With HSE06+SOC, we obtain for mobile holes (h⁺) in Ba2CaS3 in No. 164 a peak relaxation-time-normalized power factor at 300 K with S at least 100 μV K⁻¹ in absolute value of 10 ×10¹⁰ W/(m K² s). With hybrid DFT (HSE06), we obtain for Cs4RbKAs2 in P-6m2 a calculated Eg of 0.6 eV. Calculations on the (100) surface of PdZrAs2 in No. 129 (film 7.7 angstroms in thickness) with DFT (r2SCAN) yield a nearest-neighbor distance averaged over all atoms of 2.585 angstrom, a slab thickness between the outermost nuclei of 6.203 angstrom and a minimum interatomic distance of 2.432 angstrom. With DFT (r2SCAN), we obtain for Sc6CoNi2 in No. 71 an interstitial electron count per f.u. of 0.52. Calculations on an aluminum antisite on the indium site (AlIn) in ordered In0.5Al0.5P in No. 122 (optimal growth conditions for forming the defect) with r2SCAN with HSE06 band edges yield a defect formation energy at the valence band maximum (q = 0) of 0.10 eV. Calculations on ordered Sr0.5Ca0.5O in No. 123 with DFT (r2SCAN) yield an E above hull of 54 meV/atom, a cohesive energy Ec of 5.43 eV per atom and a density ρ of 4.25 g/cm3. Calculations on ErMgAg in P-62m with DFT (r2SCAN) yield an ε″ (interband, 3 eV) of 6.8 and an ε″ (interband, 5 eV) of 5.3. Calculations on K2EuNb6F18 in R-3 with DFT (r2SCAN) yield a n(K 3p) per atom summed over filled states of 6.0, an occupied K 3p band center relative to the valence band maximum of -15.66 eV, a n(Eu 5d) per atom summed over filled states of 0.6, an occupied Eu 5d band center relative to the valence band maximum of -7.65 eV, a n(Eu 4f) per atom summed over filled states of 6.9 and an occupied Eu 4f band center relative to the valence band maximum of -0.17 eV. With DFT (r2SCAN), we obtain for Al35SbB12N48 in P1 a V/N of 10 A^3/atom. Calculations on CaRh2GaP in No. 107 with DFT (r2SCAN) yield a V/N of 17 A^3/atom. Calculations on Ca5Au6In in Immm with DFT (r2SCAN) yield a Vzz(In) of 2.90 ×10²¹ V/m², a ηQ(In) of 0.29, a magnitude of e²qQ/h at the In site of 54.1 MHz and a position of the highest-frequency peak in the indium NQR spectrum of 8.96 MHz. With DSH, we obtain for B2PAs in No. 115 (at 8 GPa) a calculated direct gap Eg,dir of 1.953 eV.